DFT results

## rhombohedral ScNb₂MoC₃H (space group R3m), spin-orbit: if heavy
isotropic Eliashberg theory in r²SCAN results
superconducting temperature by isotropic Eliashberg theory: 6.3 K